Computed values

C15 Ni2Yb / DFT-r2SCAN / absorptive part of the interband relative permittivity at 3 eV 14 / absorptive part of the interband relative permittivity at 5 eV 7.8